Computed values

[DFT (r2SCAN)] SrGeS2 [Pmc21]: unit cell volume (8 atoms) = 188.0 Å³
[DFT (r2SCAN)] YCo4Al [P-6m2, #187]: unit cell volume = 85.50 Å³, number of formula units Z = 1
[DFT (r2SCAN)] CdPd3O4 [Pm-3n, #223]: unit cell volume (16 atoms) = 190.9 Å³, volume per atom = 11.93 Å³
[DFT (r2SCAN)] Sc2Al [I4/mmm, #139]: unit cell volume = 127.5 Å³, number of formula units Z = 2
[DFT (r2SCAN)] GdNbRu2 [Fm-3m, #225]: unit cell volume (Z = 4) = 280.6 Å³
[DFT-PBEsol] Lu3CuGeS7 [P63]: unit cell volume = 453.1 Å³, number of atoms in the cell = 24
[hybrid DFT (HSE06)] ferroelectric lithium tantalate: unit cell volume (hexagonal axes, 30 atoms) = 315.3 Å³
[hybrid DFT (HSE06)] Sn2PbMg2Se2Te3 [Immm, #71]: unit cell volume (Z = 2) = 566.4 Å³
[hybrid DFT (HSE06)] SrAu2(SO4)4 [Fddd, #70]: unit cell volume (Z = 8) = 3023 Å³, volume per atom = 16.43 Å³
[hybrid DFT (HSE06)] anti-NiAs-type niobium nitride: unit cell volume (4 atoms) = 41.80 Å³, volume per atom = 10.45 Å³
[r2SCAN+U] beta′-molybdenum trioxide: unit cell volume = 427.8 Å³, number of formula units Z = 8
[DFT (r2SCAN)] CuIn5S8 [P-42m, #111]: unit cell volume (14 atoms) = 348.9 Å³, volume per atom = 24.92 Å³
[DFT (r2SCAN)] W9Al2Si [P-3c1, #165]: unit cell volume = 364.1 Å³, number of formula units Z = 2, volume per atom = 15.17 Å³
[OFR2] KRbCdFCl3 [Imm2]: unit cell volume = 364.6 Å³, number of atoms in the cell = 14
[rigid-ion Morse (force field)] orthorhombic calcium zirconate [Pnma, #62]: unit cell volume = 258.4 Å³, number of atoms in the cell = 20, volume per atom = 12.92 Å³
[DFT-PBEsol] MoCo4Al5 [P4/mmm, #123]: unit cell volume (Z = 1) = 119.7 Å³